* Al2PAs (space group #160): DFT-LDA lowest q = 0 optical phonon frequency ν_opt (minus sign if imaginary) 64.34 1/cm
* fluorite-type LaH2 (space group Fm-3m): PET-MAD-S 1.6 (machine-learned potential) lowest q = 0 optical phonon frequency ν_opt (minus sign if imaginary) 817.3 1/cm
* TiRuAgAl (space group #119): DFT (PBEsol) lowest q = 0 optical phonon frequency ν_opt (minus sign if imaginary) 117.7 1/cm
* Ba2N (space group #166), +2% equibiaxial strain in (0001): DFT (PBEsol) lowest q = 0 optical phonon frequency ν_opt (minus sign if imaginary) 58.73 1/cm
* TaMo3N4 (space group #187): DFT (PBEsol) lowest q = 0 optical phonon frequency ν_opt (minus sign if imaginary) 126.9 1/cm, ab-plane electron-phonon resistivity at 300 K 23.98 μΩ cm, ρc (phonon-limited, 300 K) 117.7 μΩ cm, dimensionless electron–phonon coupling λel-ph 1.019, mean free path le of conduction electrons at 300 K 3.406 nm
* HfZrN2 (space group #187): DFT (PBEsol) lowest q = 0 optical phonon frequency ν_opt (minus sign if imaginary) 157.7 1/cm, ab-plane electron-phonon resistivity at 300 K 27.64 μΩ cm, ρc (phonon-limited, 300 K) 7.692 μΩ cm, dimensionless electron–phonon coupling λel-ph 0.346, mean free path le of conduction electrons at 300 K 9.744 nm
* ZrO2 (space group P42/nmc): DFT (PBEsol) lowest q = 0 optical phonon frequency ν_opt (minus sign if imaginary) 115.1 1/cm, average lattice thermal conductivity at 300 K 5.521 W/m-K, phonon thermal conductivity κph in the plane normal to c at 300 K 6.149 W/m-K, c-axis lattice thermal conductivity at 300 K 4.264 W/m-K, κl,avg (300 K, no isotope scattering) 5.541 W/m-K [expt.: thermal conductivity = 2.3 W/(m K) (TZP ceramic), thermal conductivity = 2.5 W/(m K) (tetragonal, ceramic, 293 K, Y2O3-stabilised (Y-TZP))]
* B2NP (space group #156): DFT (PBEsol) lowest q = 0 optical phonon frequency ν_opt (minus sign if imaginary) 265.6 1/cm, average lattice thermal conductivity at 300 K 53.09 W/m-K, phonon thermal conductivity κph in the plane normal to c at 300 K 51.08 W/m-K, c-axis lattice thermal conductivity at 300 K 57.12 W/m-K, κl,avg (300 K, no isotope scattering) 55.24 W/m-K
* Li2GaBC2 (space group #187): SevenNet-0 (machine-learned potential) lowest q = 0 optical phonon frequency ν_opt (minus sign if imaginary) -218.2 1/cm
* MgS2 (space group Pa-3): DFT (PBEsol) lowest q = 0 optical phonon frequency ν_opt (minus sign if imaginary) 113.4 1/cm, average lattice thermal conductivity at 300 K 9.984 W/m-K, κl,avg (300 K, no isotope scattering) 10.19 W/m-K
* wurtzite SiC: Vashishta (force field) lowest q = 0 optical phonon frequency ν_opt (minus sign if imaginary) 262.9 1/cm
* LiGaSi (space group F-43m): DFT (PBEsol) lowest q = 0 optical phonon frequency ν_opt (minus sign if imaginary) 282.0 1/cm